Simulation summary

YMo2N3 (P-3) by PET-MAD, harmonic, on a structure that the potential relaxed and DFT didn't -> MLIP ratio of the top to the bottom of the first phonon gap (1 if gapless) 1.38, E_ZP (ML potential) 70.3 meV per atom, MLIP vibrational entropy S_vib at 298 K 105.0 J/(mol K)
inverse trirutile V2WO6 by r2SCAN+U -> phonon entropy at 50 K 7.2 J/(mol K), phonon entropy at 100 K 30.6 J/(mol K), phonon entropy at 200 K 94.5 J/(mol K), phonon entropy at 298 K 153.9 J/(mol K), phonon entropy at 600 K 287.1 J/(mol K), phonon entropy at 1000 K 396.0 J/(mol K)
Zr6VAs2 (P-62m, No. 189) by r²SCAN -> energy above the ground-state hull 84 meV per atom, cohesive energy of the solid 5.61 eV/atom, DOS at E_F 0.77 per eV per atom, bare electronic specific heat coefficient γ 16.38 mJ/(mol K²), ρ_calc 6.90 g/cm^3
Mn3Co4Ge (I4/mmm, No. 139) by r2SCAN, harmonic -> r²SCAN-calculated S_vib at 298 K 200.0 J/(mol K), highest zone-centre mode frequency from r²SCAN, neglecting LO–TO splitting 307 1/cm, largest-magnitude imaginary frequency in the r2SCAN phonon spectrum (shown as negative, 0 if none) 0 1/cm, lowest zone-center optical phonon frequency from r2SCAN (imaginary modes shown as negative) 179 1/cm, ⟨ω_ph⟩ (r2SCAN) 227 1/cm, zero-point energy (r2SCAN) 42.1 meV per atom
Mo4Cr2Ge3C3 (C2/c, No. 15) by r²SCAN -> energy above the ground-state hull 75 meV per atom, cohesive energy of the solid 5.38 eV/atom, DOS at E_F 0.55 per eV per atom, bare electronic specific heat coefficient γ 15.6 mJ/(mol K²), ρ_calc 8.03 g/cm^3
L12 TiIr3 (Pm-3m, No. 221) by r²SCAN -> energy above the ground-state hull 0.0 meV per atom, cohesive energy of the solid 7.30 eV/atom, DOS at E_F 0.67 per eV per atom, bare electronic specific heat coefficient γ 6.32 mJ/(mol K²), ρ_calc 18.16 g/cm^3, ΔH_f (incl. SOC) -0.781 eV/atom
ScRh2Sn2 (Pmmn, No. 59) by r²SCAN -> energy above the ground-state hull 25 meV per atom, cohesive energy of the solid 5.06 eV/atom, DOS at E_F 0.31 per eV per atom, bare electronic specific heat coefficient γ 3.60 mJ/(mol K²), ρ_calc 8.48 g/cm^3, ΔH_f (incl. SOC) -0.766 eV/atom
Mg4InGa2 (R-3m, No. 166) by r²SCAN -> energy above the ground-state hull 79 meV per atom, cohesive energy of the solid 2.21 eV/atom, DOS at E_F 0.28 per eV per atom, bare electronic specific heat coefficient γ 4.62 mJ/(mol K²), ρ_calc 3.89 g/cm^3
Y2MnO4(AsO4) (I-4m2, No. 119) by r2SCAN+U -> molar heat capacity at constant volume at 50 K 31 J/(mol K), molar heat capacity at constant volume at 100 K 97 J/(mol K), molar heat capacity at constant volume at 200 K 180 J/(mol K), molar heat capacity at constant volume at 298 K 222 J/(mol K), molar heat capacity at constant volume at 600 K 272 J/(mol K), molar heat capacity at constant volume at 1000 K 289 J/(mol K)
Sc2Rh2Ga3Ge (Cm) by r²SCAN -> energy above the ground-state hull 40 meV per atom, cohesive energy of the solid 4.74 eV/atom, DOS at E_F 0.48 per eV per atom, bare electronic specific heat coefficient γ 8.96 mJ/(mol K²), ρ_calc 7.29 g/cm^3
Ca3PtIn3Sn2 (P-62m, No. 189) by r²SCAN -> energy above the ground-state hull 0.0 meV per atom, cohesive energy of the solid 3.59 eV/atom, DOS at E_F 0.26 per eV per atom, bare electronic specific heat coefficient γ 5.49 mJ/(mol K²), ρ_calc 6.58 g/cm^3, ΔH_f (incl. SOC) -0.737 eV/atom
CoPt4 (I4/mmm, No. 139) by PBEsol+DMFT -> electronic heat capacity coefficient 60.35 mJ/(mol K²)